r2SCAN+rVV10 gives rhombohedral Ba3CeZrS6 in R-3c (at a temperature of 600 K) a phonon frequency below which 50% of the heat is carried for a grain size of 100 nm of 45 cm⁻¹ and a phonon frequency below which 90% of the heat is carried for a grain size of 100 nm of 133 cm⁻¹. SevenNet-l3i5 (machine-learned potential) predicts that hexagonal Na3Al3Ga2N6 in P-6 has a formation energy per atom of -0.19 eV/atom. DFT-r2SCAN gives monoclinic Ho2Mo3Si4 in P2_1/c a stiffness coefficient c11 of 297 GPa, a stiffness coefficient c12 of 115 GPa, a stiffness coefficient c13 of 94.5 GPa, a stiffness coefficient c22 of 293 GPa, a stiffness coefficient c23 of 88.5 GPa and a stiffness coefficient c33 of 326 GPa. DFT-HSE06 gives the (010) monoclinic Cu2HgSiS3Se surface in Cm (3.9 Å thick film) a nearest-neighbor distance averaged over all atoms of 2.215 angstrom, a film thickness (nucleus to nucleus) of 3.549 angstrom and a minimum distance between any two atoms of 2.136 angstrom. DFT-r2SCAN gives the (110) surface of TaNb2W3 in P4/mmm (6.8 Å film) a DOS near E_F (about ±0.2 eV) of 0.911 states/eV per atom. r2SCAN+U predicts that NiNb2O6 in P-1 has a stiffness coefficient c45 of -1.7 GPa, a stiffness coefficient c46 of 1.2 GPa and a stiffness coefficient c56 of -1.8 GPa. DFT-r2SCAN predicts that cubic Bi2(CO3)3 in I2_13 has a crystallographic density D_x of 4.75 g cm⁻³. HSE06+SOC predicts that n-type carriers in monoclinic Ca3AsP in P2_1/c has a thermopower at 600 K for a doping level of 1e+18 cm⁻³ of -504 uV/K, a thermopower at 600 K for a doping level of 1e+19 cm⁻³ of -315 uV/K, a thermopower at 600 K for a doping level of 1e+20 cm⁻³ of -176 uV/K and a thermopower at 600 K for a doping level of 1e+21 cm⁻³ of -91 uV/K. r2SCAN+rVV10 gives hexagonal Ca5Bi3 in P6_3/mcm a rigidity modulus of 26.5 GPa, an elastic modulus of 64.2 GPa, a Poisson's ratio ν of 0.21, a crystallographic density D_x of 5.36 g cm⁻³, a bulk modulus B of 35.4 GPa and an A_U of 0.40. r2SCAN+U gives rhombohedral CsK2UF6 in R3 a formation energy per atom of -3.34 eV/atom. DFT-r2SCAN predicts that monoclinic LiSr2Co2N3 in C2/c has an energy above hull (E_hull) of 0.0 meV atom⁻¹, an E_coh per atom of 4.20 eV/atom and a crystallographic density D_x of 4.81 g cm⁻³. r2SCAN+rVV10 predicts that C2/m Nb6C5(11-1) on I4/mcm CsN3(101) has a shortest film–substrate distance of 1.99 angstrom and an interfacial dipole energy of 1.81 eV. DFT-r2SCAN predicts that CdSnO3 in Pnma has a stiffness coefficient c44 of 78.2 GPa, a stiffness coefficient c55 of 82.8 GPa and a stiffness coefficient c66 of 80.2 GPa. r2SCAN+SOC gives tetragonal Hf2FeRu in P4/mmm an orbital contribution to the Fe magnetic moment with spins oriented along the c axis of 0.017 Bohr magnetons. DFT-r2SCAN gives tetragonal Ca2ZrIr4Ga3 in P-4m2 an electric field gradient V_zz at Ca of 0.11 ×10²¹ V/m², a quadrupole asymmetry parameter for calcium of 0.48, a magnitude of the Ca quadrupole coupling constant of 0.104 MHz, a highest NQR transition frequency for Ca of 0.022 MHz, an electric field gradient V_zz at Zr of 4.88 ×10²¹ V/m² and a quadrupole asymmetry parameter for zirconium of 0.00. r2SCAN shifted to the HSE06 gap gives trigonal CaMg2N2 in P-3m1 an ordinary refractive index at 589 nm of 2.27 and an index of refraction for c-polarized light (589 nm) of 2.37. DFT-HSE06 predicts that interstitial O in amorphous Sc2O3 (mean over sites) (remark: this method failed its lab check; a learned potential made the glass) has a (+/0) CTL above the VBM of 0.89 eV, a (+/0) CTL below the CBM of 4.60 eV, a (0/-) CTL above the VBM of 2.37 eV, a (0/-) CTL below the CBM of 3.11 eV, a (-/2-) CTL above the VBM of 1.42 eV and a (-/2-) CTL below the CBM of 4.06 eV. SevenNet-l3i5+D3(BJ) (machine-learned potential) gives trigonal BiTeF in P3m1 an isotropic shear modulus μ (Hill approximation) of 14.03 GPa, a Hill Young's modulus E_H of 37.46 GPa, an elastic stiffness coefficient c11 of 91.37 GPa, an elastic stiffness coefficient c12 of 48.70 GPa, an elastic stiffness coefficient c13 of 32.39 GPa and an elastic stiffness coefficient c33 of 27.56 GPa. DFT-r2SCAN gives tetragonal Ti3Ru2Ag in P4/mmm a spectral position of the reflectivity minimum of 510 nm and a dip reflectance of 51 %. r2SCAN+rVV10 gives SrGaBi2 in P4/nmm an optical reflectivity R at 450 nm of 59 %, an optical reflectivity R at 550 nm of 56 %, an optical reflectivity R at 633 nm of 52 % and an optical reflectivity R at 650 nm of 51 %. HSE06+SOC gives trigonal HgSnSe in P3m1 an a-axis Seebeck coefficient α_a (undoped, T = 300 K) of -1 uV/K, an a-axis Seebeck coefficient α_a (undoped, T = 600 K) of 2 uV/K, an a-axis Seebeck coefficient α_a (undoped, T = 900 K) of 2 uV/K, an intrinsic Seebeck coefficient along the c axis at 300 K of -41 uV/K, an intrinsic Seebeck coefficient along the c axis at 600 K of -72 uV/K and an intrinsic Seebeck coefficient along the c axis at 900 K of -90 uV/K. r2SCAN+U predicts that CsCrV2O7 in P2/c has a cesium phonon band centre of 71 cm⁻¹, a chromium phonon band centre of 308 cm⁻¹, a vanadium phonon band centre of 362 cm⁻¹ and an oxygen phonon band centre of 458 cm⁻¹. DFT-r2SCAN predicts that La4InSnO in Cmcm has a magnetisation μ_0M of 0.028 T and a spin polarization ratio at the Fermi level of 46 %. r2SCAN+rVV10 gives (SiO2)0.913(Al2O3)0.054(B2O3)0.033 glass (remark: a learned potential made the glass; this method failed its lab check; its conductivities tend to be low) an AF thermal conductivity at 300 K of 0.956 W/(m·K) and a thermal diffusivity α at 300 K of 0.573 mm²/s. DFT-HSE06 predicts that Se substituting for Sb (site 2 of 5) in BeSb2 in C2/c (1 in 32) (remark: doubtful: the cell isn't fully relaxed) has a computed largest gap near E_F of 0.240 eV and a computed HOMO-LUMO gap of 0.000 eV. r2SCAN+rVV10 gives monoclinic C7H9FO2 in C2/c a formation energy per atom of -0.35 eV/atom. r2SCAN+rVV10 gives CsPaPo3 in Pm-3m an average electron effective mass of 12.00 m₀. DFT-r2SCAN predicts that tetragonal Ni2MnIn in I4/mmm has a bare conduction-electron plasma energy E_p of 6.74 eV, a minimum unscreened ħω_p over polarizations of 6.27 eV, a lowest plasmon energy of 13.26 eV, a −Re(ε)/Im(ε) at a wavelength of 633 nm of 0.14, a solar absorptance of an opaque sample of 39 % and a luminous transmittance of a 10 nm thick film of 35 %. r2SCAN+U predicts that Ba8Mn3Os4WO24 in R-3m (remark: the magnetic order is undecided) has a total magnetic moment per atom of 0.00 Bohr magnetons per atom. r2SCAN+rVV10 shifted to the HSE06 gap predicts that AcTeF in P63/mmc has an ordinary refractive index at 589 nm of 2.62 and an index of refraction for c-polarized light (589 nm) of 2.75. BLYP gives β-MgMoO4 a formation energy per atom of -2.52 eV/atom. Experiment gives it a formation enthalpy of -1400.1 kJ/mol (298 K). DFT-PBEsol predicts that the (11-20) rhombohedral Hf2ZnN surface in R-3m (4.8 Å thick film) has an electron work function of 3.71 eV.